Simulation summary

## Hf3RuCu2 (P4/mmm, tetragonal)
r2SCAN meta-GGA results
mean Bader basin volume (Hf): 14.5 Å³
mean Bader basin volume (Ru): 21.5 Å³
mean Bader basin volume (Cu): 17.9 Å³